monoclinic AlInCd2Cs2Te6 [#15], temperature: 300 by self-consistent phonons (a learned potential corrected by r²SCAN, on DFT's structure as the potential relaxed it when warm) => SCPH lowest static phonon frequency of the superlattice at room temperature with an interatomic potential corrected to the r2SCAN level 14 cm-1, SCPH static frequency of the lowest cell-doubling phonon at room temperature with an r2SCAN-corrected MLIP 19 cm-1, static frequency of the lowest Γ-point optical phonon at room temperature from SCPH with an r2SCAN-corrected potential 14 cm-1, anharmonicity score σ^A with quantum zero-point fluctuations at room temperature from SCPH using an r2SCAN-corrected machine-learned potential 0.25, vibrational free energy F_vib at room temperature (SCPH, r²SCAN-corrected ML potential) -72.2 meV/atom, lattice vibrational entropy at room temperature (SCPH, ML force field corrected to r2SCAN) 586 J/(mol K)